DFT results

HSE06 + spin-orbit coupling gives Sn2BeMgP4 [I-4] a undoped conductivity over relaxation time (900 K) of 9.3e-05 ×10¹⁸ per Ω m s. r²SCAN+rVV10 gives KSnBr2F [P21/m] an exfoliation energy of 15.8 meV/Å², an exfoliation energy of 52 meV/atom and a layer ionisation energy of 6.14 eV. revTPSS gives indium nitride an energy of formation of 0.09 eV per atom. In experiments on InN (P63mc), the formation enthalpy is -4.8 kcal/mol (298 K). r²SCAN predicts that a Ba3Ti3O12B2(0001) slab [P-62m] has a surface energy of 0.75 J/m².